Formula	Symmetry	Method	Enthalpy of formation [eV per atom]
L21 GaTaFe2	-	r2SCAN	-0.15
rhombohedral In2Zn2Ca2Sr	R-3m	r2SCAN	-0.41
Ga3AlPSb3	Amm2	PET-OMat-S (machine-learned potential)	-0.16
hexagonal Ga6Zn2Y	P6/mmm	PBEsol	-0.12
monoclinic Zn2Pd2Hf	C2/c	r2SCAN	-0.53
monoclinic ordered Cu2MgHf0.5Ti0.5O4	C2	r2SCAN	-2.25
triclinic Bi2Sb4Se9	P-1	rev-vdW-DF2	-0.31
monoclinic Fe3MnBi4O12	Cc	r2SCAN	-1.52